| compound | symmetry | functional | isochoric heat capacity (50 K) [J/(mol K)] | isochoric heat capacity (100 K) [J/(mol K)] | isochoric heat capacity (200 K) [J/(mol K)] | isochoric heat capacity (298 K) [J/(mol K)] | isochoric heat capacity (600 K) [J/(mol K)] | isochoric heat capacity (1000 K) [J/(mol K)] |
|---|---|---|---|---|---|---|---|---|
| InF4 | C2/m, monoclinic | r²SCAN+rVV10 | 31.5 | 58.5 | 90.5 | 105.0 | 118.5 | 122.5 |